Computed values

crystal & space group & theory & remark & result \\
\hline
orthorhombic B₈N₇Sb & Fmm2, orthorhombic & GFN1-xTB (tight binding) & - & unit cell volume 652.6 Å³; number of formula units Z 4 \\
orthorhombic NbSiO & Cmcm, orthorhombic & r²SCAN & - & unit cell volume 151.6 Å³; number of formula units Z 4 \\
orthorhombic Eu₅B₃O₉F & Pnma, orthorhombic & r²SCAN & - & unit cell volume (Z = 4) 982.8 Å³ \\
orthorhombic ytterbium(II) chloride & Pbca, orthorhombic & r2SCAN+rVV10 & - & unit cell volume 579.6 Å³; number of formula units Z 8; volume per atom 24.15 Å³ \\
SbCN3 & R-3c & HSE06 & - & unit cell volume (hexagonal axes) 285.6 Å³; number of atoms in the cell 30; volume per atom 9.520 Å³ \\
C15 Os₂La & - & PET-MAD-S 1.6 (machine-learned potential) & - & unit cell volume 459.2 Å³; number of formula units Z 8 \\
monoclinic gallium(II) sulfide & C2/m, monoclinic & HSE06+D3(BJ) & - & unit cell volume 501.5 Å³; number of atoms in the cell 24 \\
rhombohedral Al₅P₂AsSb₂ & R3m, rhombohedral & PET-MAD-S 1.6 (machine-learned potential) & - & unit cell volume (hexagonal axes, 60 atoms) 1464 Å³; volume per atom 24.41 Å³ \\
orthorhombic Mo₃WC₄ & Pmm2, orthorhombic & SevenNet-0 (machine-learned potential) & - & unit cell volume 84.21 Å³; number of atoms in the cell 8; volume per atom 10.53 Å³ \\
tetragonal bismuth oxyiodide & P4/nmm, tetragonal & HSE06 & - & unit cell volume (6 atoms) 159.5 Å³; volume per atom 26.59 Å³ \\
rhombohedral ZrCaN₂ & R3̄m, rhombohedral & PBEsol & - & unit cell volume (hexagonal axes, Z = 3) 155.9 Å³ \\
orthorhombic CrV₁₁ & Cmmm, orthorhombic & r2SCAN+rVV10 & - & unit cell volume 311.3 Å³; number of atoms in the cell 24; volume per atom 12.97 Å³ \\
Na2Mo3O10 & C2/c & r²SCAN & - & unit cell volume (Z = 4) 858.0 Å³ \\
trigonal VNbSSe₃ & P3m1, trigonal & r2SCAN+rVV10 & doubtful & unit cell volume 124.2 Å³; number of atoms in the cell 6 \\
AgGaSe2 & P-4m2 & SevenNet-0 (machine-learned potential) & - & unit cell volume 103.0 Å³; number of atoms in the cell 4; volume per atom 25.76 Å³ \\
rhombohedral indium monotelluride & R3m, rhombohedral & r2SCAN+D3(BJ) & - & unit cell volume (hexagonal axes) 431.4 Å³; number of atoms in the cell 12 \\